Pt2CuAu [C2/m]
functional: r²SCAN
5d-projected electron count per Pt site in the occupied bands: 9.0
occupied Pt 5d band center relative to the Fermi level: -3.14 eV
3d-projected electron count per Cu site in the occupied bands: 9.8
occupied Cu 3d band center relative to the Fermi level: -2.19 eV
5d-projected electron count per Au site in the occupied bands: 9.7
occupied Au 5d band center relative to the Fermi level: -4.43 eV

PtAg3 [No. 12]
functional: r²SCAN
DOS(EF): 0.32 per eV per atom

skutterudite Co2Ge3Te3 [No. 148]
functional: r²SCAN
stiffness coefficient c11: 181 GPa
stiffness coefficient c12: 42.6 GPa
stiffness coefficient c13: 51.7 GPa
stiffness coefficient c33: 172 GPa
stiffness coefficient c44: 75.6 GPa
stiffness coefficient c14: 10.5 GPa

Ca5GaAl4Si5 [No. 187]
functional: r²SCAN
ε2 at 0.5 eV excluding the intraband (Drude) term: 21
ε2 at 0.75 eV excluding the intraband (Drude) term: 13
ε2 at 1 eV excluding the intraband (Drude) term: 14
ε2 at 1.25 eV excluding the intraband (Drude) term: 13
ε2 at 1.5 eV excluding the intraband (Drude) term: 8.6
ε2 at 2 eV excluding the intraband (Drude) term: 8.9

TiGeTe4 [No. 36]
functional: r²SCAN + spin-orbit coupling
remark: The undoped crystal's own electrons and holes change the coefficient by 10 μV/K or more up to 10¹⁸ per cm³ at 300 K, up to 10¹⁹ at 600 K and up to 10²⁰ at 900 K, and the second set's often at heavier doping and lower temperature too. Those values hang on the gap, and on giving electrons and holes the same relaxation time. r2SCAN usually makes a gap too narrow
intrinsic thermopower at 300 K: 11 μV/K
intrinsic thermopower at 600 K: 20 μV/K
intrinsic thermopower at 900 K: 51 μV/K

Ba2Eu(AsO4)2 [No. 166], 151Eu Mössbauer spectrum
functional: r²SCAN
δIS (Eu, rel. to EuF3): -15.5 mm/s
Eu quadrupole coupling constant: -26.51 mm/s
zz component of the Eu electric-field-gradient tensor in its principal axis system: -21.1 ×10²¹ V/m²
quadrupole asymmetry parameter for europium: 0.00

NASICON-type RbZr2(PO4)3, Sc dopant on a Zr site (Sc_Zr), under the most favorable growth conditions for the defect
functional: r²SCAN with HSE06 band edges
remark: further charges may be stable
formation energy at the VBM for charge state 0: 1.55 eV
formation energy at the VBM for charge state -1: 3.08 eV

Ag2SiP2 [No. 122]
functional: r²SCAN
stiffness coefficient c11: 165 GPa
stiffness coefficient c12: 45.2 GPa
stiffness coefficient c13: 71.8 GPa
stiffness coefficient c33: 142 GPa
stiffness coefficient c44: 46.2 GPa
stiffness coefficient c66: 26.6 GPa

CdAlAsSe [No. 160]
functional: r²SCAN+rVV10
average QTAIM charge of Cd: 0.71 e
average QTAIM charge of Al: 2.10 e
average QTAIM charge of As: -1.74 e
average QTAIM charge of Se: -1.07 e

BaAgZnF6 [No. 5]
functional: HSE
largest unsigned sphere-projected magnetic moment among silver sites: 0.63 μ_B

Ti6WGa5 [No. 12]
functional: r²SCAN
4p-projected electron count per Ga site in the occupied bands: 2.5
occupied Ga 4p band center relative to the Fermi level: -3.07 eV

BaGaF5 [No. 19]
functional: r²SCAN
strongest IR peak position: 229 cm-1
maximum IR mode intensity: 179 km/mol
sum of IR intensities: 1590 km/mol
highest infrared-active longitudinal optical mode frequency: 595 cm-1

Y2Au4Ga3Al [No. 115]
functional: r²SCAN
wavelength at the reflectance minimum: 390 nm
reflectance at the local minimum of the reflection spectrum: 42 %

CsMnCl3 [No. 166], calculated at 300 K
functional: r²SCAN+U+rVV10
median phonon mean free path for heat conduction: 9.3 nm
median speed of heat-carrying phonons: 1.7 km s⁻¹
median lifetime of heat-carrying phonons: 5.3 ps

Ba4AlSn3 [Pmm2]
functional: r²SCAN
Al–Sn nearest-neighbor distance: 2.87 Å
shortest Sn–Sn distance: 2.96 Å
Ba–Sn nearest-neighbor distance: 3.63 Å
Ba–Al nearest-neighbor distance: 3.66 Å

YScPt6 [No. 123]
functional: r²SCAN
average volume per atom: 16.5 Å³/atom